Simulation summary

Crystal  Symmetry  System  Method  Remark  Result
niobium trisulphide-I  -  (001) biaxial strain, ε = +1.6%  r²SCAN+D3(BJ)  -  mean atomic volume 19.4 Å3/atom
R3m BaTiO3(11-20) on P21/c Ba3As14(010)  -  -  r²SCAN+rVV10 with HSE06 band edges  -  valence-band offset (film minus the substrate) -2.27 eV; conduction-band offset (film minus the substrate) -0.36 eV
orthorhombic TiNb6Mo5  Cmmm  -  r2SCAN meta-GGA  -  mean atomic volume 16.8 Å3/atom
monoclinic Tl2Te5  C2/m  -  r²SCAN+rVV10  doubtful: it includes the strain energy of another functional's geometry  E_form -0.15 eV atom⁻¹
hexagonal W4Ni3  P6/mmm  -  EAM (force field)  -  C44 68.64 GPa; Poisson's ratio ν_H in the Hill approximation 0.298; longitudinal wave velocity of the polycrystalline aggregate 4.736 km/s; polycrystalline shear wave velocity 2.540 km/s; Debye temperature derived from elastic moduli 348.5 K
hexagonal WCoGe  P63mc  -  DFT (PBEsol)  -  bulk modulus B 221 GPa
monoclinic HfZrS6  Pm  electron carriers  r²SCAN + spin-orbit coupling  -  peak relaxation-time-normalized power factor at 600 K with S at least 100 μV K⁻¹ in absolute value 17 ×10¹⁰ W/(m K² s)
rhombohedral Rb2Sr(SeO4)2  R-3m  -  r2SCAN meta-GGA  -  energy separation between the two highest valence bands 0.00 eV
monoclinic Nb2PdS5  C2/m  electron carriers  HSE06 + spin-orbit coupling  -  Seebeck coefficient (1e+18 cm⁻³ doping, 600 K) 10 μV K⁻¹; Seebeck coefficient (1e+19 cm⁻³ doping, 600 K) 10 μV K⁻¹; Seebeck coefficient (1e+20 cm⁻³ doping, 600 K) 5 μV K⁻¹; Seebeck coefficient (1e+21 cm⁻³ doping, 600 K) -35 μV K⁻¹
rhombohedral Ba2Zr7O16  R-3  -  r2SCAN meta-GGA  -  highest polar LO phonon frequency 713 cm⁻¹
cubic TaN(100)/tetragonal AgInTe2(001)  -  -  r²SCAN+rVV10  -  shortest interfacial contact distance 2.79 angstrom; interface dipole potential -2.29 eV
Hg2Cd2ZnSe5  I-4m2  -  r²SCAN+rVV10 shifted to the HSE06 gap  -  long-wavelength limit of the optical refractive index n_∞ 2.84; electronic part of the relative permittivity (ε_el) 8.06; RI at 589 nm 2.82; long-wavelength birefringence 0.042; optical anisotropy Δn (589 nm) 0.201; E_onset (direct absorption, α = 1/μm) 0.82 eV
ferroelectric orthorhombic hafnium(IV) oxide  -  Zr replacing Hf paired with Sr replacing Hf  HSE06 hybrid DFT  -  association energy (Fermi level in the middle of the gap, isolated defects minus complex) 0.01 eV; association energy (Fermi level at the conduction band minimum, isolated defects minus complex) -0.40 eV; association energy (neutral defects, isolated defects minus complex) 0.04 eV
tetragonal MgAs2  I4122  -  HSE12s  -  mean atomic volume 24.1 Å3/atom
rhombohedral Rb4HgPu3S8  R-3m  -  r²SCAN+rVV10  -  saturation magnetisation μ_0M_s 0.37 T; spin polarisation at the Fermi level 100 %
CaWO4  P2/c  at 300 K  r2SCAN meta-GGA  -  cubic-to-harmonic force ratio in percent at classical thermal displacements 14; % of heat-carrying phonon scattering from 4ph processes 12; wave-like tunneling share of κ_L in percent 11
orthorhombic BaGe (barium monogermanide)  Cmcm  (010) slab  r2SCAN meta-GGA  -  work function Φ 1.63 eV
hexagonal MoS2 (moly disulfide)  P63/mmc  mobile holes (h⁺)  r²SCAN + spin-orbit coupling  -  peak τ-scaled power factor σS²/τ at 900 K 29 ×10¹⁰ W/(m K² s)
cubic YMgPtCu  F-43m  -  r2SCAN meta-GGA  -  spectral reflectance R(λ) at 450 nm 31 %; spectral reflectance R(λ) at 550 nm 54 %; spectral reflectance R(λ) at 633 nm 68 %; spectral reflectance R(λ) at 650 nm 70 %
triclinic Ba2CuIr3O12  P-1  -  r²SCAN+U  -  DOS(E_F) 0.31 per eV per atom
cubic Cs2CdMnCl6  Fm-3m  -  HSE06 hybrid DFT  -  calculated smallest valence-to-conduction band separation at the same k-point 3.33 eV
BeGeAs2  I-42d  interstitial H  r²SCAN, against HSE06's band edges  -  donor transition level below the conduction band minimum 0.35 eV; acceptor level above the VBM 0.95 eV; distance of the deepest charge transition level from the closer band edge 0.35 eV; defect formation energy of interstitial hydrogen in the +1 charge state for E_F at the top of the valence band 1.48 eV
Pd4Be3P  P4/mmm  -  r2SCAN meta-GGA  -  mean atomic volume 13.0 Å3/atom
tetragonal Hf5Rh4Pd  P4/mmm  -  r2SCAN meta-GGA  -  Hf 5d partial density of states at the Fermi level per eV per Hf atom 0.72; Rh 4d partial density of states at the Fermi level per eV per Rh atom 0.54; Pd 4d partial density of states at the Fermi level per eV per Pd atom 0.23